formula	space group	functional	result
half-Heusler PdMnSb	F-43m	DFT-PBE	volume of the conventional unit cell 243.9 Å³; number of atoms in the cell 12; volume per atom 20.33 Å³
spinel Al2CdO4	Fd-3m	MACE-MPA-0 (machine-learned potential)	cell volume (Z = 8) 604.4 Å³